Calculated properties

At the r²SCAN+SOC level, RuIn3 [P42/mnm] (remark: The undoped crystal's own electrons and holes change the coefficient by 10 μV/K or more up to 10¹⁹ per cm³ at 600 K and up to 10²⁰ at 900 K, and the second set's often at heavier doping and lower temperature too. Those values hang on the gap, and on giving electrons and holes the same relaxation time. HSE06 gives these bands a gap of 0.56 eV) shows an intrinsic electrical conductivity divided by the relaxation time at 300 K of 0.0020 ×10¹⁸ per Ω m s, an intrinsic electrical conductivity divided by the relaxation time at 600 K of 0.27 ×10¹⁸ per Ω m s and an intrinsic electrical conductivity divided by the relaxation time at 900 K of 1.6 ×10¹⁸ per Ω m s.

According to DFT-r2SCAN, rhombohedral ordered PbS$_{0.25}$Se$_{0.25}$Te$_{0.5}$ [R$\bar{3}$m, no. 166] has a lowest zone-centre optic mode frequency (negative when imaginary) of 12.20 cm^-1.

At the DFT-HSE06 level, tetragonal AgGa$_{2}$LiS$_{4}$ [I$\bar{4}$, no. 82] shows a cell volume per atom of 20.9 Å³ per atom.

According to r²SCAN with HSE06 band edges, europium incorporated on the sodium sublattice in rhombohedral CdN$_{8}$Na$_{4}$U$_{3}$ [R$\bar{3}$m, no. 166] (site 3a at 0 0 0) (remark: further charges may be stable) has a (+1/+2) double donor level above the valence band of 0.97 eV, a (+1/+2) double donor level below the conduction band of 1.30 eV, a (0/+1) donor level above the valence band of 1.35 eV and a (0/+1) donor level below the conduction band of 0.93 eV.

At the DFT-r2SCAN level, the (101) face of monoclinic C$_{4}$Nb$_{4}$Ti [C2/m, no. 12] (remark: on (101), next to Nb) shows a r2SCAN NH$_{3}$* dissociation barrier of 0.54 eV, an energy of the NH$_{3}$ dissociation transition state with the r2SCAN functional of -0.414 eV and a r2SCAN energy of NH$_{3}$ fragments coadsorbed on neighboring sites of -3.26 eV.

According to DFT-r2SCAN, the (11-24) surface of Ni3GaSb [P-6m2] (no spin) has a surface energy of 1.63 J/m^2.

At the r²SCAN+rVV10 level, Nb$_{4}$AlC$_{3}$(0001) on RbN$_{3}$(100) (remark: this method failed a lab check: work of separation) shows an interface separation energy of 1.76 J/m^2.

At the DFT-r2SCAN level, orthorhombic Ba$_{3}$In$_{2}$Sn$_{2}$ [Immm, no. 71] shows an indium electric field gradient (V$_{zz}$) of -3.76 ×10²¹ V/m², an indium electric field gradient (EFG) asymmetry parameter of 0.12, an absolute value of the nuclear quadrupole coupling constant of indium of 70.1 MHz, a highest pure quadrupole resonance frequency of indium of 11.7 MHz, a tin electric field gradient (V$_{zz}$) of -10.4 ×10²¹ V/m² and a tin electric field gradient (EFG) asymmetry parameter of 0.60.

At the DFT-r2SCAN level, LiYMgCl6 [P-31c] shows an energy above the convex hull of 20 meV atom⁻¹, a cohesive energy per atom of 4.02 eV per atom and a crystal density of 2.58 g/cm^3.

At the r²SCAN+rVV10 level, C15H9F5N2O2 [P-1] shows a CBM effective mass of 9.50 mₑ.

At the rVV10 level, FeC2N2S2 [C2/m] (-0.75% uniaxial strain along [100]) (remark: not the ground state) shows a magnetic moment of 0.57 μB per atom.

At the DFT-r2SCAN level, Ca4In3Sn [P4/mmm] shows a CIELAB lightness L* of 82, a CIELAB a* of 7, a b* of 6 and a colour coordinate C* (CIELAB) of 10.